| Formula | Space group | Functional | Mean atomic volume [A^3/atom] |
|---|---|---|---|
| NiRh5Se8 | F-43m | r2SCAN | 19.2 |
| Al4SbP3 | P21 | r2SCAN+D3(BJ)-ATM | 20.5 |